r2SCAN+rVV10 run on MgAl2Te4 (I-4) finished: conventional cell volume (14 atoms) = 451.1 Å³
r²SCAN run on Zr₃Ni₃PdAs₄ (Pm) finished: volume of the conventional unit cell = 182.6 Å³, number of atoms in the cell = 11, volume per atom = 16.60 Å³
r2SCAN+rVV10 run on BaCaSn (Pnma) finished: unit cell volume (Z = 4) = 450.1 Å³, volume per atom = 37.51 Å³
PET-OMat-S (machine-learned potential) run on VRuPtAu (Pmmm) finished: unit cell volume = 59.97 Å³, number of formula units Z = 1